Computed values

Compound	Symmetry	System	experiment	Functional	Remark	Result
calcium nickel silicide CaNiSi	P2₁/c	-	-	DFT (r2SCAN)	-	stiffness coefficient c44 36.6 GPa; stiffness coefficient c55 40.1 GPa; stiffness coefficient c66 35.2 GPa; stiffness coefficient c15 -9.3 GPa; stiffness coefficient c25 7.6 GPa; stiffness coefficient c35 -15.6 GPa
Ag3Sn2GeTe6	C2/m	-	-	r²SCAN+rVV10	-	DOS at the Fermi level 0.24 per eV per atom
potassium copper oxide K₇CuO₄	Imm2	on the lattice of K7NaO4	-	DFT (r2SCAN)	-	mean nearest-neighbour distance 2.396 angstrom; ⟨d⟩ from the Cu site to its 3 NNs 2.078 angstrom
lanthanum germanide LaGe	Cmcm	(100) surface plane, 6.8 Å film	-	hybrid DFT (HSE06)	-	workfunction 3.45 eV
amorphous indium-arsenic-tellurium-selenium (8 at.% In, 20 at.% As, 26 at.% Te and 46 at.% Se)	-	-	-	r²SCAN+rVV10	a learned potential made the glass	mass density 5.03 g/cm^3
6H-CdI₂	P3̄m1	-	CdI2 (phase not stated): refractive index 2.7 (at 600 nm)	r²SCAN shifted to the HSE06 gap + spin-orbit coupling	-	n(E ⊥ c) at 589 nm 2.36; c-axis refractive index at 589 nm 2.32
S3 Se2 Te1 Ti3	R3	-	-	DFT (r2SCAN)	-	computed band gap 0.00 eV
titanium vanadium carbide Ti₅VC₆	P3̄m1	-	-	PET-OMat-S (machine-learned potential)	-	lowest zone-center optical phonon frequency (negative if imaginary) 119.8 cm⁻¹
Rh2 Sb1 Te2	P6₃/mmc	-	-	r²SCAN+rVV10	-	bulk modulus B0 74 GPa
Ti₃Se₄(101̄0) [P6₃/m]/Ga₂AsP(100) [P4̄m2] [zincblende (110)] interface	-	-	-	r²SCAN+rVV10 with HSE06 band edges	this method failed a lab check: a barrier's change between two metals on one substrate	electron Schottky barrier 0.967 eV; hole Schottky barrier 0.793 eV
Cl3 Cu1 F1 Tl2	Immm	-	-	r²SCAN+U	-	formation energy per atom -1.22 eV per atom
Sc₂Rh₃Sn intermetallic	P3̄m1	-	-	DFT (r2SCAN)	-	C_abs/V of a small sphere in water (400–700 nm) 16 μm²/μm³; C_abs/V of a small sphere in water (700–1350 nm) 6.0 μm²/μm³
NiAl₅ intermetallic	C2/m	-	-	MACE-MPA-0 (machine-learned potential)	-	bulk modulus B0 102 GPa
O6 P2 Pb1	P2₁/c	-	-	DFT (r2SCAN)	-	average atomic basin volume of lead from Bader analysis 21.8 Å3; average atomic basin volume of phosphorus from Bader analysis 2.9 Å3; average atomic basin volume of oxygen from Bader analysis 16.3 Å3
sodium cesium niobium oxide Na₂CsNbO₄	I4̄2m	on the lattice of Na2TlNbO4	-	DFT (PBEsol)	-	lowest zone-center optical phonon frequency (negative if imaginary) 93.03 cm⁻¹; average high-frequency dielectric constant 3.157; directionally averaged long-wavelength refractive index 1.777; extraordinary minus ordinary refractive index 0.022
Eu3Al2As4	C2/c	-	-	r²SCAN+rVV10	-	K/μ 1.65; compressional wave velocity 4.05 km/s; vt 2.34 km/s; mean acoustic wave velocity 2.60 km/s; Debye temperature (ΘD) 264 K; κ_min 0.56 W/(m·K)
iron cobalt ruthenium germanide FeCoRuGe	R3̄m	2 + 2 superlattice	-	PET-OMat-S (machine-learned potential)	-	isotropic shear modulus μ (Hill approximation) 69.07 GPa; Hill-averaged Young's modulus 185.4 GPa; ν_VRH 0.342; longitudinal sound velocity vl (polycrystalline) 5.537 km/s; S-wave velocity of the polycrystalline material 2.711 km/s; elastic-constant Debye temperature TD 388.1 K
CdSnBi₂ intermetallic	I4̄2d	-	-	r²SCAN+rVV10	-	solar absorptance at zero transmittance 55 %; VLT (10 nm film) 31 %; spectral width of the indefinite-permittivity range 0.00 eV; average interband contribution to Im(ε) in the 800–2500 nm range 19
neodymium osmium oxide Nd₄Os₆O₁₉	I23	-	-	DFT (r2SCAN)	-	average atomic basin volume of neodymium from Bader analysis 16.7 Å3; average atomic basin volume of osmium from Bader analysis 10.6 Å3; average atomic basin volume of oxygen from Bader analysis 12.1 Å3
LaNi4As3	P4/mmm	-	-	DFT (r2SCAN)	-	barycentre of the filled part of the As 4s band referenced to the Fermi energy -12.07 eV; occupation n_4p per As atom 3.8; barycentre of the filled part of the As 4p band referenced to the Fermi energy -4.45 eV
cobalt chromium chloride CoCrCl₆	C2	-	-	hybrid DFT (HSE06)	-	maximum absolute site-projected moment within Cr spheres 2.74 μ_B
calcium copper mercury fluoride CaCuHg₂F₈	P1̄	-	-	r²SCAN+U	-	magnitude of the Cu spin magnetic moment with spin-orbit coupling 0.79 μ_B; net μ_spin (SOC) 1.00 μB per formula unit
cobalt zinc germanide Co₄ZnGe₆	I4̄2m	-	-	DFT (r2SCAN)	-	DOS at the Fermi level 0.23 per eV per atom
magnesium tungsten oxide Mg₃WO₆	P2₁/c	-	-	DFT (r2SCAN)	-	occupation n_5d per W atom 3.0; tungsten 5d band centre (filled states only, valence band top at zero) -4.28 eV; occupation n_2p per O atom 5.2; oxygen 2p band centre (filled states only, valence band top at zero) -2.10 eV